1. FeCo5 (P4/mmm): r²SCAN distance to the convex hull 74 meV per atom, cohesive energy per atom 4.72 eV/atom, density of states at the Fermi energy 0.61 per eV per atom, γ_bare 8.70 mJ/(mol K²), density 8.82 g/cc
2. K3AsS3 (P213): r2SCAN+rVV10 heat capacity at constant volume (50 K) 65.1 J/(mol K), heat capacity at constant volume (100 K) 116.9 J/(mol K), heat capacity at constant volume (200 K) 153.3 J/(mol K), heat capacity at constant volume (298 K) 164.5 J/(mol K), heat capacity at constant volume (600 K) 172.2 J/(mol K), heat capacity at constant volume (1000 K) 173.6 J/(mol K)
3. CaAsO3 (#63): r²SCAN distance to the convex hull 120 meV per atom, cohesive energy per atom 4.88 eV/atom, density of states at the Fermi energy 0.06 per eV per atom, γ_bare 0.70 mJ/(mol K²), density 4.08 g/cc
4. Ni2VS3 (#11): r2SCAN+rVV10 distance to the convex hull 113 meV per atom, cohesive energy per atom 4.69 eV/atom, density of states at the Fermi energy 0.46 per eV per atom, γ_bare 6.54 mJ/(mol K²), density 4.55 g/cc
5. TiTaMg2 (#123), constrained to the TiTaIn2 lattice: PBEsol+DMFT linear specific heat coefficient γ 21.760 mJ/(mol K²)
6. IrRu3 (#194): PBEsol+DMFT linear specific heat coefficient γ 8.328 mJ/(mol K²)
7. BaCuF4 (#36): r²SCAN lattice vibrational entropy at 50 K 18.0 J/(mol K), lattice vibrational entropy at 100 K 57.0 J/(mol K), lattice vibrational entropy at 200 K 126.0 J/(mol K), lattice vibrational entropy at 298 K 176.4 J/(mol K), lattice vibrational entropy at 600 K 274.8 J/(mol K), lattice vibrational entropy at 1000 K 349.8 J/(mol K)
8. Co8Ge2B3 (#59): r²SCAN distance to the convex hull 69 meV per atom, cohesive energy per atom 5.03 eV/atom, density of states at the Fermi energy 0.44 per eV per atom, γ_bare 13.5 mJ/(mol K²), density 8.42 g/cc